First-principles data

Si2TeSe2 [Cc], temperature: 600, bands: hse06, doping: 19
functional: Boltzmann transport at a constant relaxation time (r2SCAN's bands fitted to HSE06's, with spin-orbit coupling)
Seebeck coefficient with 10¹⁹ electrons per cm³ at 600 K from the bands alone: -510 μV/K
conductivity mass with 10¹⁹ electrons per cm³ at 600 K: 1.24 mₑ
complexity factor with 10¹⁹ electrons per cm³ at 600 K: 3.1
peak power factor with electrons at 600 K for 10 fs: 35.1 μW/(cm K²)
peak power factor with electrons at 600 K for 10 fs along the best axis: 58.7 μW/(cm K²)
ratio of the best axis's peak power factor with electrons at 600 K to the worst axis's at that doping: 3.0